First-principles data

Lu2Mo3O12 (Pbcn) by r2SCAN with independent particles and HSE06's gap => Abbe number 28.9, spread of the onset of absorption between polarisations 0.06 eV, electronic permittivity by independent particles 3.22, limiting solar efficiency of a film 500 nm thick 0.0 %, absorption coefficient at 589 nm 0.00 per μm